Computed values

Crystal  Space group  Functional  Remark  Magnetic moment per formula unit [μB]
MnGe2 (manganese germanide)  I4/mcm, #140  HSE06  other calculations of this phase find no net moment  2.40
La3CoO  P-3m1  r2SCAN  -  1.26
Co-Fe compound CoFe  Imma, #74  r2SCAN  -  4.6
Co2AlB2  I41/amd  r2SCAN  the magnetic order is undecided  0.00
CoMn  C2/m  PBE  another spin order may be lower  3.70
CaGaGeN3  Cc, #9  r2SCAN  -  0.00
FeAlO4 (iron aluminum oxide)  I41md, #109  r2SCAN  -  0.00
SrCrF6 (strontium chromium fluoride)  R-3m, #166  r2SCAN  another spin order may be lower  2.0
Er-Zn compound ErZn2  P6/mmm, #191  r2SCAN  4f moments left out  0.00
Ti3SnN (titanium tin nitride)  Pm-3m, #221  r2SCAN  -  2.9
CoRuO3  C2/m  r²SCAN+U  -  0.00
BaCrNiAs2  I-4m2  PBEsol+SOC  -  1.99
LiPtGe (lithium platinum germanide)  P63/mmc, #194  r2SCAN  -  0.00
Li3IrO4  P-1  PBE  -  0.00
Hg5MnSe2Te4  P3m1, #156  vdW-DF-cx  not the ground state  4.94
alpha-VO(TeO3)  P21/c  r²SCAN+U  -  1.00
Nd2Ir2O7  P21  r2SCAN  4f moments left out; the magnetic order is undecided  2.00
ErSb2O4Cl  P4/mmm, #123  BLYP+U  another spin order may be lower  2.95
Bi2Se2S  Pnma, #62  HSE06+D3  -  0.00
Zr2CAs  P63/mmc, #194  r2SCAN  -  0.00
LiOH·3H2O  Cm, #8  r²SCAN+rVV10  -  0.00
YMgCuP2 (yttrium magnesium copper phosphide)  P3m1, #156  r²SCAN+rVV10  -  0.00
penroseite (NiSe2)  -  r2SCAN  -  0.00
Ti2WCo3AlGe2  Pm, #6  r2SCAN  another spin order may be lower  1.77